First-principles data

| Formula | Symmetry | Method | Remark | Magnetic moment [μB per formula unit] |
|---|---|---|---|---|
| ScGa2 | Cmmm | DFT (r2SCAN) | - | 0.00 |
| TiOsS | F-43m | DFT (PBEsol) | - | 0.00 |
| Pd3InAs3 | Cmc21 | r²SCAN+rVV10 | - | 0.00 |
| LiY2MgSn2Bi2 | P-4m2 | r²SCAN+rVV10 | - | 0.00 |
| LuMgScSe4 | Imma | DFT (r2SCAN) | - | 0.00 |
| Ti2TaMn3Ge3 | Amm2 | DFT (r2SCAN) | - | 8.07 |
| CuW2O6 | P2_1/c | DFT (r2SCAN) | - | 0.00 |
| Cu2Fe3PdO8 | R-3m | DFT (r2SCAN) | the magnetic order is undecided | 6.00 |
| Cu3GaTe4 | Pmn2_1 | r²SCAN+rVV10 | - | 0.00 |
| CoPdNi | I4mm | DFT (PBEsol) | - | 2.76 |
| CaCrSb | P4/nmm | r²SCAN+rVV10 | - | 0.00 |
| VSbP | C2/m | r²SCAN+rVV10 | - | 0.00 |
| BiSbClF7 | P-1 | hybrid DFT (HSE06) | - | 0.00 |
| Tl2CuPdF6 | I4/mmm | DFT (r2SCAN) | - | 0.00 |
| VMo2Se2Te4 | P3m1 | PBEsol+SOC | - | 0.94 |
| Pd4NiCu3 | P4/mmm | DFT (LDA) | other calculations of this phase find no net moment | 1.31 |
| Mn2RuOs | Fm-3m | DFT (r2SCAN) | - | 6.2 |
| CoNi7B4 | Cmm2 | hybrid DFT (HSE06) | another spin order may be lower | 3.51 |
| Ta4RuC3 | P3m1 | DFT (r2SCAN) | - | 0.00 |
| MoFe2Si | I4/mmm | DFT (r2SCAN) | another spin order may be lower | 1.91 |
| CuMo2Cl7 | P-1 | r²SCAN+rVV10 | - | 0.00 |
| calcium digermanide | I4_1/amd | DFT (PBEsol) | - | 0.00 |
| NiC2N2S2 | C2/m | LDA+U | other calculations of this phase find no net moment | 2.00 |
| Fe2Co3Sn | P-3m1 | DFT (r2SCAN) | - | 10.85 |